Calculated properties

LaCa2Se3 (C2/m, monoclinic) by DFT-HSE06 → unit-cell volume (Z = 2) 321.3 Å³
Ni2B (I4/mcm) by SevenNet-l3i5 (machine-learned potential) → unit-cell volume 105.0 Å³, number of formula units Z 4